Ga2Al4N5P in P3m1, +0.75% biaxial strain in the (11-20) plane; HSE06; density of states N(E) averaged over approximately EF ± 0.4 eV 0.032 states/eV per atom; strain energy Es 1.325 meV per atom; average in-plane stress (tensile positive) 2.458 GPa
largely disordered Ti₃Ni in contact with a-ZrO₂, with 4.5 O/nm² at the interface; r2SCAN (remark: a learned potential made the glass; this method failed its lab check); effective metal work function 3.601 eV
CrOF in P2₁/m, no. 11; r²SCAN+U; hole effective density of states (Nv) at 300 K 7.3e+20 per cm³; E(VB) − E(VB−1) in the spin channel of the valence-band maximum 0.11 eV; energy separation between the spin-up and spin-down valence-band maxima 0.18 eV
AgPdAuF₆ in P4₂nm, no. 102, electrons; HSE06 + spin-orbit coupling; maximum power factor per unit relaxation time (PF/τ) at 300 K 10 ×10¹⁰ W/(m K² s); maximum power factor per unit relaxation time (PF/τ) at 600 K 24 ×10¹⁰ W/(m K² s); maximum power factor per unit relaxation time (PF/τ) at 900 K 35 ×10¹⁰ W/(m K² s)
Ti₄NiC₂ in Cmcm, no. 63; r2SCAN; interband ε2 at 0.5 eV 51; interband ε2 at 0.75 eV 45; interband ε2 at 1 eV 35; interband ε2 at 1.25 eV 30; interband ε2 at 1.5 eV 21; interband ε2 at 2 eV 14
CaY₄In₅ in P4/mmm, no. 123; r2SCAN; bulk modulus B0 55 GPa
La₂Mg₄NiCu in Amm2, no. 38; r2SCAN; nearest-neighbour La–Ni distance 2.68 Å; nearest-neighbour Mg–Cu distance 2.75 Å; nearest-neighbour Mg–Ni distance 2.77 Å; nearest-neighbour La–Cu distance 2.89 Å
K2SbCl5 in P21/c; r²SCAN+rVV10; nearest-neighbour Sb–Cl distance 2.41 Å; nearest-neighbour K–Cl distance 3.11 Å
Ag2Al2Te3S in C2; r²SCAN+rVV10; nearest-neighbour Al–S distance 2.28 Å; nearest-neighbour Ag–S distance 2.55 Å; nearest-neighbour Al–Te distance 2.61 Å
YMg₃Pt₂ in C2/m, no. 12; r2SCAN; Vzz(Y) 9.86 ×10²¹ V/m²; EFG asymmetry (Y) 0.18
Na(C₂H₅O₂N)(NO₃) in Cc, no. 9, holes; r²SCAN + spin-orbit coupling; Seebeck coefficient at 300 K and a carrier concentration of 1e+18 cm⁻³ 686 μV/K; Seebeck coefficient at 300 K and a carrier concentration of 1e+19 cm⁻³ 488 μV/K; Seebeck coefficient at 300 K and a carrier concentration of 1e+20 cm⁻³ 289 μV/K; Seebeck coefficient at 300 K and a carrier concentration of 1e+21 cm⁻³ 92 μV/K
Sr2AuO2F in R-3m; r²SCAN shifted to the HSE06 gap; refractive index in the long-wavelength limit 1.89; electronic part of the relative permittivity (εel) 3.58; refractive index at 589 nm 1.95; static electronic birefringence 0.004; birefringence at 589 nm 0.004; Abbe coefficient 21
CdGaAsS in R3m, no. 160, Mg_Ga defect; r²SCAN with HSE06 band edges; E(0/1−) - E_VBM 0.04 eV; E_CBM - E(0/1−) 1.35 eV
BaH₂SiP₄O₁₄ in P1̄, no. 2; r2SCAN; formation energy relative to the convex hull 0.0 meV per atom; atomization energy per atom 5.36 eV/atom; theoretical density 3.32 g/cm³
SrAuBi in P6₃mc, no. 186; r²SCAN+rVV10; second-order elastic constant C11 115 GPa; second-order elastic constant C12 62.3 GPa; second-order elastic constant C13 19.1 GPa; second-order elastic constant C33 48.1 GPa; second-order elastic constant C44 23.5 GPa
P4/nmm PrOCl(001) on Fd-3m Ge(100); r²SCAN+rVV10 with HSE06 band edges (remark: 4f levels left out); Ev(PrOCl) - Ev(Ge) -2.39 eV; Ec(PrOCl) - Ec(Ge) 2.83 eV